Calculated properties

strontium chromate (space group I41/a), point defect As_Cr by r2SCAN with HSE06 band edges -> number of unpaired electrons per defect of charge +2 1, number of unpaired electrons per defect of charge +1 0.00, number of unpaired electrons per defect of charge 0 1, number of unpaired electrons per defect of charge -1 0.00